{"compound": "triclinic ordered Hf0.75Zr0.25O2", "space_group": "P-1, #2", "method": "r²SCAN", "clamped-ion dielectric permittivity ε(∞)": 4.82, "frequency of the lowest-lying optical mode [cm^-1]": 86, "maximum zone-center phonon frequency with LO-TO splitting [cm^-1]": 784}
{"compound": "monoclinic ZrSe3", "space_group": "P2_1/m, #11", "system": "on the r2SCAN+rVV10 structure", "method": "r2SCAN+rVV10 with independent particles and G0W0's gap", "clamped-ion dielectric permittivity ε(∞)": 9.23}
{"compound": "orthorhombic Ba3Al2N4", "space_group": "Pnna, #52", "method": "HSE", "clamped-ion dielectric permittivity ε(∞)": 5.52, "optical index n": 2.35, "birefringence": 0.043, "below-bandgap Fresnel reflectance": 0.162, "clamped-ion polarisability [Å³ per formula unit]": 22.9}
{"compound": "Ni3B7O13Cl", "space_group": "F-43c", "method": "r2SCAN+U and HSE06", "remark": "has imaginary modes", "clamped-ion dielectric permittivity ε(∞)": 3.23, "optical index n": 1.80, "birefringence": 0.000, "below-bandgap Fresnel reflectance": 0.081, "clamped-ion polarisability [Å³ per formula unit]": 21.9, "highest polar LO phonon frequency [cm^-1]": 1275}
{"compound": "monoclinic InNF", "space_group": "C2/m, #12", "method": "r2SCAN and r2SCAN+rVV10", "remark": "has imaginary modes", "clamped-ion dielectric permittivity ε(∞)": 3.99, "optical index n": 2.00, "birefringence": 0.433, "below-bandgap Fresnel reflectance": 0.111, "clamped-ion polarisability [Å³ per formula unit]": 7.43, "highest polar LO phonon frequency [cm^-1]": 390}
{"compound": "triclinic CaY2MoO6", "space_group": "P1, #1", "method": "r2SCAN+U and HSE06", "clamped-ion dielectric permittivity ε(∞)": 4.00, "ionic part of the relative permittivity": 10.2, "optical index n": 2.00, "birefringence": 0.080, "below-bandgap Fresnel reflectance": 0.111, "clamped-ion polarisability [Å³ per formula unit]": 16.3}
{"compound": "monoclinic BaGaTaO5", "space_group": "C2/c, #15", "method": "HSE", "clamped-ion dielectric permittivity ε(∞)": 3.78, "optical index n": 1.94, "birefringence": 0.048, "below-bandgap Fresnel reflectance": 0.103, "clamped-ion polarisability [Å³ per formula unit]": 13.3}
{"compound": "Mn3TiO8", "space_group": "P63mc", "method": "r2SCAN+U and HSE06", "clamped-ion dielectric permittivity ε(∞)": 6.27, "ionic part of the relative permittivity": 12.5, "optical index n": 2.50, "birefringence": 0.305, "below-bandgap Fresnel reflectance": 0.184, "clamped-ion polarisability [Å³ per formula unit]": 19.0}